Simulation summary

trieuropium tetrasulfide (Eu3S4) (space group I-43d) was studied in r2SCAN, where its wavelength of the dip in reflectivity equals 660 nm and its dip reflectance equals 9 %.

La2Pt4AuP3 (space group P-4m2) was studied in r2SCAN, where its wavelength of the dip in reflectivity equals 670 nm and its dip reflectance equals 41 %.

MgAu2Sb (space group P4/mmm) was studied in r2SCAN, where its wavelength of the dip in reflectivity equals 700 nm and its dip reflectance equals 57 %.

Within r2SCAN, LaAg2Al5 (space group Immm) is found to have a wavelength of the dip in reflectivity of 740 nm and a dip reflectance of 59 %.

MgZn2Al (space group P4/mmm) was studied in r2SCAN, where its wavelength of the dip in reflectivity equals 690 nm and its dip reflectance equals 79 %.

Y8Si5As (space group I-4) was studied in r2SCAN, where its wavelength of the dip in reflectivity equals 420 nm and its dip reflectance equals 36 %.

Within r2SCAN, MgTiPdIn (space group P4mm) is found to have a wavelength of the dip in reflectivity of 520 nm and a dip reflectance of 50 %.

Within r2SCAN, La2Ni6Al (space group P-3m1) is found to have a wavelength of the dip in reflectivity of 410 nm and a dip reflectance of 47 %.